Calculated properties

[r2SCAN meta-GGA] Cs2TeF6 [P3m1]: volume of the unit cell (Z = 1) = 182.3 Å³
[PET-OMAD-S+D3(BJ) (machine-learned potential)] sphalerite-type CdTe: unit cell volume = 263.7 Å³, number of formula units Z = 4
[WC] Pb3Se2Te [#71]: cell volume V = 368.1 Å³, number of atoms in the cell = 12
[r2SCAN meta-GGA] Ca2IrSi [Amm2]: unit cell volume (Z = 2) = 192.6 Å³
[GGA-PBEsol] SrBaNI [#164]: volume of the unit cell (8 atoms) = 226.3 Å³
[PBE+U] Sr4ZrMn3O12 [#65]: unit cell volume = 499.2 Å³, number of atoms in the cell = 40
[r2SCAN meta-GGA] Ag5Ge [#12]: volume of the unit cell = 208.1 Å³, number of formula units Z = 2, volume per atom = 17.34 Å³
[HSE06+D3] CTe2 [#62]: conventional cell volume = 456.5 Å³, number of formula units Z = 4
[MACE-MPA-0 (machine-learned potential)] LiAuO [#70]: cell volume = 632.2 Å³, number of atoms in the cell = 48, volume per atom = 13.17 Å³
[r2SCAN+rVV10] Ba6Pt2IBr3 [#12]: unit-cell volume = 895.7 Å³, number of formula units Z = 2, volume per atom = 37.32 Å³
[r2SCAN meta-GGA] LaHo3S6 [P21/m]: cell volume = 474.6 Å³, number of atoms in the cell = 20
[PET-OMAD-S (machine-learned potential)] antiperovskite Ca3NGe: conventional cell volume (5 atoms) = 107.4 Å³, volume per atom = 21.47 Å³
[SevenNet-l3i5 (machine-learned potential)] Mn4GaTl [#65] (remark: doubtful: it relaxed to a cell whose proportions differ from the given one's by over 8%): unit cell volume = 168.2 Å³, number of atoms in the cell = 12
[r2SCAN meta-GGA] Fr2CsAgF6 [#225]: unit cell volume (Z = 4) = 905.9 Å³
[OFR2] SrSi2 [#166]: unit-cell volume (hexagonal axes, Z = 6) = 427.3 Å³
[GGA-PBEsol] SnSiO4 [#9]: unit cell volume = 399.2 Å³, number of formula units Z = 4
[PET-MAD-S 1.6 (machine-learned potential)] Ta3CuPd [#42]: unit cell volume = 322.0 Å³, number of atoms in the cell = 20
[HSEsol] MgCd4S3Te2 [R3m]: volume of the conventional unit cell (hexagonal axes, 30 atoms) = 835.7 Å³, volume per atom = 27.86 Å³
[GGA-PBE] Ga4AsSb3 [#115]: cell volume V = 227.7 Å³, number of formula units Z = 1, volume per atom = 28.46 Å³
[r2SCAN+U] Cu2CoMnO4 [#10]: unit cell volume = 88.00 Å³, number of formula units Z = 1
[GGA-PBEsol] tetragonal YNbO4 [I41/a]: unit cell volume (Z = 4) = 291.2 Å³
[HSE06+D3] AgInP2SeS5 [P1]: cell volume (Z = 1) = 226.4 Å³, volume per atom = 22.64 Å³
[r2SCAN meta-GGA] Ti2AlC [#160]: unit-cell volume (hexagonal axes) = 166.4 Å³, number of atoms in the cell = 12, volume per atom = 13.87 Å³
[GGA-PBEsol] ZrCu2Sn [#194]: conventional cell volume = 131.9 Å³, number of formula units Z = 2